With MACE-MPA-0 (machine-learned potential), we obtain for Ti₃Pt₂NiGe₃ (Imm2) a lowest zone-center optical phonon frequency (negative if imaginary) of 90.85 cm-1.
With GGA-PBEsol, we obtain for V4FeW3 (Im-3m) (+3.6% shear strain between [110] and [001]) a lowest zone-center optical phonon frequency (negative if imaginary) of 137.5 cm-1.
With optB88-vdW, we obtain for TiPtTe₄ (P3̄m1) a lowest zone-center optical phonon frequency (negative if imaginary) of 25.55 cm-1.
Calculations on CoNi (R-3m) with GGA-PBEsol yield a lowest zone-center optical phonon frequency (negative if imaginary) of 143.7 cm-1.
Calculations on Pt2CoAl3 (P4/mmm) (+1.5% uniaxial strain along [110]) with r²SCAN yield a lowest zone-center optical phonon frequency (negative if imaginary) of 50.30 cm-1.
With GGA-PBEsol, we obtain for Ru2AlSi2 (P-3m1) (on the lattice of Co2AlSi2) a lowest zone-center optical phonon frequency (negative if imaginary) of 171.6 cm-1.
With r²SCAN, we obtain for Hg3CdSe2Te2 (R3m) (on the lattice of Hg3ZnSe2Te2) a lowest zone-center optical phonon frequency (negative if imaginary) of 12.23 cm-1.
With GGA-PBEsol, we obtain for Na₂MgZrSe₄ (P2/m) (biaxially strained by +1% in the (010) plane, cell otherwise fixed) a lowest zone-center optical phonon frequency (negative if imaginary) of 46.16 cm-1.
Calculations on BaSrNi2Ru2Ge4 (C222) (on the lattice of BaCaNi2Ru2Ge4) with MACE-MPA-0 (machine-learned potential) yield a lowest zone-center optical phonon frequency (negative if imaginary) of 70.52 cm-1.
With PET-OMat-S (machine-learned potential), we obtain for MgCdSn2As4 (I-4) a lowest zone-center optical phonon frequency (negative if imaginary) of 46.64 cm-1, a directionally averaged lattice thermal conductivity κL at 300 K of 6.399 W/mK, a 300 K lattice thermal conductivity (LTC) transverse to the c axis of 6.428 W/mK, a c-axis phonon thermal conductivity κph at T = 300 K of 6.340 W/mK and a Tr(κL)/3 at 300 K with zero isotopic mass variance of 6.489 W/mK.
With MACE-MPA-0 (machine-learned potential), we obtain for MgCo₂B₂ (I4/mmm) a lowest zone-center optical phonon frequency (negative if imaginary) of 203.3 cm-1.
With GGA-PBEsol, we obtain for tetragonal BaPbO3 (I4/mcm) (+2% biaxial strain in the (100) plane, other dimensions held) a lowest zone-center optical phonon frequency (negative if imaginary) of -68.90 cm-1.
Calculations on Au₃AgZn₂ (P4/mmm) with MACE-MPA-0 (machine-learned potential) yield a lowest zone-center optical phonon frequency (negative if imaginary) of 46.49 cm-1.
Calculations on MgZnSeS (P1) (biaxial ε∥ = -2.4%, (001) plane) with GGA-PBEsol yield a lowest zone-center optical phonon frequency (negative if imaginary) of 44.61 cm-1, a ⟨ε∞⟩ of 5.930 and a zero-frequency electronic refractive index (directional average) of 2.435.
Calculations on Ba₅Bi₂OSe (P4/mmm) with HSE yield a lowest zone-center optical phonon frequency (negative if imaginary) of -61.40 cm-1.
Calculations on YSc₂Al₆ (P6/mmm) with HISS yield a lowest zone-center optical phonon frequency (negative if imaginary) of 152.5 cm-1.